DFT (r2SCAN) predicts that calcium silicon nitride (Cmce) has a cell volume (Z = 8) of 401.6 Å³.
DFT (LDA) gives SrAgAs (P6₃/mmc) a cell volume of 139.7 Å³ and a number of formula units Z of 2.
r2SCAN+D3(BJ) gives Cu₂VSeO₃ (Cm) a cell volume (14 atoms) of 200.8 Å³ and a volume per atom of 14.34 Å³.
DFT (PBE) gives hexagonal InGaO₃ (P6₃/mmc) a cell volume of 121.4 Å³, a number of formula units Z of 2 and a volume per atom of 12.14 Å³.
WC predicts that NbCo₂Ni (P4/mmm) has a cell volume of 47.03 Å³ and a number of atoms in the cell of 4.
MACE-MPA-0 (machine-learned potential) predicts that YScAl₂N₄ (Cmmm) has a cell volume of 178.6 Å³, a number of atoms in the cell of 16 and a volume per atom of 11.16 Å³.
PET-OMat-S (machine-learned potential) gives rhombohedral bismuth ferrite (R3c) a cell volume (hexagonal axes) of 387.9 Å³ and a number of formula units Z of 6.
DFT (r2SCAN) predicts that Sr₂Sn₃O₈ (P6₃mc) has a cell volume (Z = 2) of 403.3 Å³ and a volume per atom of 15.51 Å³.
PET-OMat-S (machine-learned potential) gives gallium phosphide (R-3m) a cell volume (hexagonal axes, 12 atoms) of 252.9 Å³.
DFT (PBEsol) gives ordered Cd₀.₂₅Zn₀.₇₅O (P3m1) a cell volume of 102.2 Å³ and a number of atoms in the cell of 8.
DFT (r2SCAN) gives AlB2-type TiB2 (P6/mmm) a cell volume of 25.62 Å³ and a number of formula units Z of 1.
HISS gives LiZn₂GaO₄ (I-42m) a cell volume (16 atoms) of 178.9 Å³.
DFT (r2SCAN) predicts that Mg3CdSe4 (P-43m) has a cell volume of 214.6 Å³ and a number of formula units Z of 1.
DFT (r2SCAN) predicts that Ta₂MoCO₂ (Pm) has a cell volume (Z = 1) of 69.98 Å³.
DFT (PBEsol) gives B1-molybdenum mononitride a cell volume (Z = 4) of 79.10 Å³.
HSE12 gives Cd₂Pb₂SSe₃ (P3m1) a cell volume (8 atoms) of 259.7 Å³.